{"compound": "PdTi5", "space_group": "Cmmm", "method": "PBEsol", "remark": "without LO-TO splitting", "maximum zone-center phonon frequency (no LO-TO splitting) [1/cm]": 274}